We ran DFT-PBEsol on Ru (Pm-3n) and found that its unit cell volume is 109.8 Å³ and its number of atoms in the cell is 8.